Simulation summary

## NaAsF6 in R3
r²SCAN, of the electrons alone, at long wavelengths results
refraction index: 1.322
Δn: 0.002

## TON-SiGeO4 (0 –CF2– linkers)
PBE-D3 results
optical refractive index: 1.523
DC dielectric constant: 4.22
ρ: 2.62 g/cm3

## LiSrN in Pnma, #62
r²SCAN, of the electrons alone, at long wavelengths results
refraction index: 2.393
Δn: 0.015

## orthorhombic beryllium silicon nitride
r²SCAN, of the electrons alone, at long wavelengths results
refraction index: 2.067
Δn: 0.042